## calcium aluminum thorium oxide CaAl2ThO6 in P2_1/m
DFT (r2SCAN) results
cell volume (Z = 2): 210.2 Å³

## chalcopyrite-type CuPN2
hybrid DFT (HSE06) results
cell volume: 153.6 Å³
number of atoms in the cell: 16